First-principles data

We ran HSE06+BSE on H₄KMgRb (I4mm, tetragonal) (15 GPa) and found that its E_b (lowest direct exciton) is 0.474 eV and its n(589 nm) with excitonic effects is 2.048.
When ScGaF6 (R-3) is calculated with G0W0+BSE, the E_b (lowest direct exciton) is 2.668 eV, the first bright exciton energy E_X is 9.009 eV and the n(589 nm) with excitonic effects is 1.468.
When Bi₂O₇Sc₂Sr (R32, rhombohedral) is calculated with HSE06+BSE, the E_b (lowest direct exciton) is 0.820 eV, the first bright exciton energy E_X is 3.966 eV and the n(589 nm) with excitonic effects is 2.091.
When Ba2AlTaO6 (Fm-3m) (+1.5% uniaxial strain along [001], other dimensions held) is calculated with HSE06+BSE, the E_b (lowest direct exciton) is 0.731 eV and the n(589 nm) with excitonic effects is 2.247.
We ran G0W0+BSE on LiN₃ (R3̄m, rhombohedral) (under +2.25% shear between [0001] and [11̄00]) and found that its E_b (lowest direct exciton) is 3.188 eV and its n(589 nm) with excitonic effects is 1.698.
When C3FN (P21/m) (at 3 GPa) is calculated with HSE06+BSE, the E_b (lowest direct exciton) is 3.166 eV and the first bright exciton energy E_X is 4.532 eV.
We ran HSE06+BSE on As₂O₂S (C2, monoclinic) and found that its E_b (lowest direct exciton) is 0.664 eV, its first bright exciton energy E_X is 3.324 eV and its n(589 nm) with excitonic effects is 2.404.
When BaF₆Pb (R3̄m, rhombohedral) (in the BaSnF₆ lattice) is calculated with HSE06+BSE, the E_b (lowest direct exciton) is 1.893 eV, the first bright exciton energy E_X is 4.119 eV and the n(589 nm) with excitonic effects is 1.711.